Computed values

KZnWNbO6 (F-43m, no. 216) by r2SCAN meta-GGA => unit cell volume (40 atoms) 492.3 Å³, volume per atom 12.31 Å³